Calculated properties

1. ZrMn2C2 (space group P-3m1): DFT-r2SCAN (remark: metallic, and in good metals electrons carry most of the heat) B/G 1.79, speed of longitudinal sound waves 7.63 km/s, transverse elastic wave velocity vt 4.32 km/s, mean acoustic wave velocity 4.80 km/s, Debye temperature 645 K, κph,min 1.8 W/(m K)
2. BaIr2In2 (space group I4/mmm): DFT-r2SCAN (remark: metallic, and in good metals electrons carry most of the heat) B/G 3.16, speed of longitudinal sound waves 3.65 km/s, transverse elastic wave velocity vt 1.72 km/s, mean acoustic wave velocity 1.94 km/s, Debye temperature 201 K, κph,min 0.48 W/(m K)
3. MgZn4 (space group Cmcm): DFT-r2SCAN (remark: metallic, and in good metals electrons carry most of the heat) B/G 2.53, speed of longitudinal sound waves 4.23 km/s, transverse elastic wave velocity vt 2.15 km/s, mean acoustic wave velocity 2.41 km/s, Debye temperature 287 K, κph,min 0.76 W/(m K)
4. TaPtZn (space group P-62m): DFT-r2SCAN (remark: metallic, and in good metals electrons carry most of the heat) B/G 2.28, speed of longitudinal sound waves 4.66 km/s, transverse elastic wave velocity vt 2.45 km/s, mean acoustic wave velocity 2.74 km/s, Debye temperature 328 K, κph,min 0.86 W/(m K)
5. CuTi2O2(PO4)2 (space group P21/c): DFT-r2SCAN B/G 2.50, speed of longitudinal sound waves 6.97 km/s, transverse elastic wave velocity vt 3.56 km/s, mean acoustic wave velocity 3.99 km/s, Debye temperature 523 K, κph,min 1.5 W/(m K)
6. Sr3BN3 (space group P4/mmm): DFT-r2SCAN B/G 3.44, speed of longitudinal sound waves 4.85 km/s, transverse elastic wave velocity vt 2.22 km/s, mean acoustic wave velocity 2.50 km/s, Debye temperature 286 K, κph,min 0.77 W/(m K)
7. Ti3Te (space group P21/m): DFT-r2SCAN (remark: metallic, and in good metals electrons carry most of the heat) B/G 1.94, speed of longitudinal sound waves 5.24 km/s, transverse elastic wave velocity vt 2.90 km/s, mean acoustic wave velocity 3.23 km/s, Debye temperature 362 K, κph,min 0.87 W/(m K)
8. LaMgPdCu (space group R3m): DFT-r2SCAN (remark: metallic, and in good metals electrons carry most of the heat) B/G 2.59, speed of longitudinal sound waves 3.93 km/s, transverse elastic wave velocity vt 1.98 km/s, mean acoustic wave velocity 2.22 km/s, Debye temperature 238 K, κph,min 0.57 W/(m K)
9. AuSnP2 (space group C2/m): DFT-r2SCAN (remark: metallic, and in good metals electrons carry most of the heat) B/G 1.78, speed of longitudinal sound waves 4.10 km/s, transverse elastic wave velocity vt 2.32 km/s, mean acoustic wave velocity 2.58 km/s, Debye temperature 279 K, κph,min 0.64 W/(m K)
10. TiTaMo (space group Cmcm): DFT-r2SCAN (remark: metallic, and in good metals electrons carry most of the heat) B/G 3.02, speed of longitudinal sound waves 4.95 km/s, transverse elastic wave velocity vt 2.37 km/s, mean acoustic wave velocity 2.67 km/s, Debye temperature 311 K, κph,min 0.83 W/(m K)
11. Ba5Si2Sb (space group I4/mcm): DFT-r2SCAN B/G 1.61, speed of longitudinal sound waves 3.35 km/s, transverse elastic wave velocity vt 1.95 km/s, mean acoustic wave velocity 2.17 km/s, Debye temperature 190 K, κph,min 0.35 W/(m K)
12. La2MnAl3 (space group R-3m): DFT-r2SCAN (remark: metallic, and in good metals electrons carry most of the heat) B/G 1.40, speed of longitudinal sound waves 4.98 km/s, transverse elastic wave velocity vt 3.01 km/s, mean acoustic wave velocity 3.33 km/s, Debye temperature 352 K, κph,min 0.77 W/(m K)
13. Ba4Zn2In (space group R-3m): DFT-r2SCAN (remark: metallic, and in good metals electrons carry most of the heat) B/G 1.60, speed of longitudinal sound waves 2.52 km/s, transverse elastic wave velocity vt 1.47 km/s, mean acoustic wave velocity 1.63 km/s, Debye temperature 141 K, κph,min 0.26 W/(m K)
14. CaLaNi2 (space group Amm2): DFT-r2SCAN (remark: metallic, and in good metals electrons carry most of the heat) B/G 2.30, speed of longitudinal sound waves 3.58 km/s, transverse elastic wave velocity vt 1.88 km/s, mean acoustic wave velocity 2.10 km/s, Debye temperature 222 K, κph,min 0.52 W/(m K)
15. K2TlAs (space group P21/m): r2SCAN+rVV10 B/G 1.86, speed of longitudinal sound waves 2.70 km/s, transverse elastic wave velocity vt 1.51 km/s, mean acoustic wave velocity 1.68 km/s, Debye temperature 154 K, κph,min 0.30 W/(m K)
16. HfZrZn3 (space group Cmcm): DFT-r2SCAN (remark: metallic, and in good metals electrons carry most of the heat) B/G 1.64, speed of longitudinal sound waves 4.92 km/s, transverse elastic wave velocity vt 2.85 km/s, mean acoustic wave velocity 3.17 km/s, Debye temperature 363 K, κph,min 0.88 W/(m K)
17. Ti3Mn (space group Immm): DFT-r2SCAN (remark: metallic, and in good metals electrons carry most of the heat) B/G 1.94, speed of longitudinal sound waves 6.69 km/s, transverse elastic wave velocity vt 3.70 km/s, mean acoustic wave velocity 4.12 km/s, Debye temperature 495 K, κph,min 1.3 W/(m K)
18. V2Mo7 (space group P-3m1): DFT-r2SCAN (remark: metallic, and in good metals electrons carry most of the heat) B/G 2.30, speed of longitudinal sound waves 6.55 km/s, transverse elastic wave velocity vt 3.44 km/s, mean acoustic wave velocity 3.84 km/s, Debye temperature 463 K, κph,min 1.2 W/(m K)
19. WTeSe (space group C2/m): r2SCAN+rVV10 (remark: metallic, and in good metals electrons carry most of the heat) B/G 1.79, speed of longitudinal sound waves 2.93 km/s, transverse elastic wave velocity vt 1.66 km/s, mean acoustic wave velocity 1.85 km/s, Debye temperature 191 K, κph,min 0.42 W/(m K)
20. shandite Co3Sn2S2: DFT-r2SCAN (remark: metallic, and in good metals electrons carry most of the heat) B/G 1.78, speed of longitudinal sound waves 5.18 km/s, transverse elastic wave velocity vt 2.94 km/s, mean acoustic wave velocity 3.26 km/s, Debye temperature 390 K, κph,min 0.99 W/(m K)
21. C10H11BrO (space group P21): r2SCAN+rVV10 B/G 1.59, speed of longitudinal sound waves 3.42 km/s, transverse elastic wave velocity vt 2.00 km/s, mean acoustic wave velocity 2.21 km/s, Debye temperature 312 K, κph,min 0.92 W/(m K)
22. Ti2In5 (space group P4/mbm): DFT-r2SCAN (remark: metallic, and in good metals electrons carry most of the heat) B/G 1.61, speed of longitudinal sound waves 4.45 km/s, transverse elastic wave velocity vt 2.60 km/s, mean acoustic wave velocity 2.88 km/s, Debye temperature 308 K, κph,min 0.69 W/(m K)
23. Sc2RuPt (space group P4/mmm): DFT-r2SCAN (remark: metallic, and in good metals electrons carry most of the heat) B/G 2.10, speed of longitudinal sound waves 5.20 km/s, transverse elastic wave velocity vt 2.81 km/s, mean acoustic wave velocity 3.13 km/s, Debye temperature 364 K, κph,min 0.92 W/(m K)
24. MgMn2Sb4O12 (space group P1): r2SCAN+U B/G 2.86, speed of longitudinal sound waves 5.19 km/s, transverse elastic wave velocity vt 2.54 km/s, mean acoustic wave velocity 2.85 km/s, Debye temperature 360 K, κph,min 1.0 W/(m K)